DFT results

crystal & space group & system & functional & theoretical E$_{gap}$ [eV] \\
\hline
monoclinic AlBNP & C2/m, #12 & pressure: 15 GPa & HSE06 hybrid DFT & 1.89 \\